Q: What does DFT (LDA) give for RbNaPb2Cl6 [P4/mmm]?
A: The conventional cell volume is 331.6 Å³ and the number of formula units Z is 1.

Task: estimate the r2SCAN-L result for TaTlBa$_2$O$_6$ [No. 225].
Answer: conventional cell volume (40 atoms) 604.0 Å³

Task: estimate the vdW-DF2 result for Sr2IrZn [Amm2].
Answer: conventional cell volume (8 atoms) 237.2 Å³ and volume per atom 29.65 Å³

Task: estimate the DFT-r2SCAN result for Cu2In3 [P-3m1].
Answer: conventional cell volume 96.30 Å³ and number of atoms in the cell 5

Task: estimate the DFT (LDA) result for Ti$_3$WO$_8$ [No. 12] (remark: doubtful).
Answer: conventional cell volume (24 atoms) 248.4 Å³

Task: estimate the DFT-r2SCAN result for AuPt$_4$La$_2$Sb$_3$ [No. 115].
Answer: conventional cell volume (10 atoms) 224.5 Å³ and volume per atom 22.45 Å³

Q: What does SevenNet-0+D3(BJ) (machine-learned potential) give for InMgLiO$_3$ [No. 44]?
A: The conventional cell volume is 123.5 Å³ and the number of formula units Z is 2.

Task: estimate the DFT-PBEsol result for MnGe$_3$Te$_4$ [No. 166].
Answer: conventional cell volume (hexagonal axes) 600.4 Å³ and number of formula units Z 3